Simulation summary

Crystal; Space group; Case; Method; Result
YCo12B6; R-3m; (11-20) surface, ending in YCo2B2 over 3 Co and, on the other side, ending in 3 Co over 2 Co; DFT (r2SCAN); "γ_avg 2.64 J/m²; average tensile surface stress (τ_11 + τ_22)/2 1.3 N/m"
Y2C3N6; C2/m, monoclinic; at 300 K; DFT (r2SCAN); "median mean free path (MFP) of heat-conducting phonons 38 nm; thermal-conductivity-weighted median phonon group velocity 3.5 km s⁻¹; median phonon lifetime (heat-carrying modes) 9.1 ps"